LiSrScF6 (P-31c); HSE06; calculated least direct gap: 9.81 eV; calculated band gap with spin-orbit coupling: 9.77 eV